DFT-PBEsol predicts that CoAuIn (space group Imma, orthorhombic) (remark: another spin order may be lower) has a total magnetic moment of 0.77 μB/formula unit.
DFT-r2SCAN predicts that Mn3Al4 (space group Immm, orthorhombic) (remark: the magnetic order is undecided) has a total magnetic moment of 0.00 μB/formula unit.
r²SCAN+rVV10 gives Rb2MnH6 (space group Fm-3m, cubic) a total magnetic moment of 0.00 μB/formula unit.
DFT-r2SCAN gives NbReTe (space group F-43m, cubic) a total magnetic moment of 0.00 μB/formula unit.
vdW-DF-C09 gives Y2CoCrO6 (space group R-3, rhombohedral) (remark: another spin order may be lower) a total magnetic moment of 3.0 μB/formula unit.
DFT-PBE predicts that FeNi2Pt (space group I-4m2, tetragonal) has a total magnetic moment of 4.54 μB/formula unit.
DFT-r2SCAN predicts that Zr2Co2Cu (space group Immm) has a total magnetic moment of 0.00 μB/formula unit.
DFT-PBE gives MoNiP (space group P-62m, hexagonal) a total magnetic moment of 0.00 μB/formula unit.